When tetragonal AlAu4Mn2Mg in P4/mmm, tetragonal is calculated with r2SCAN, the formation energy is -0.4 eV/atom.
When orthorhombic BiSr4AsN in Cmcm, orthorhombic is calculated with r²SCAN+rVV10, the formation energy is -1.1 eV/atom.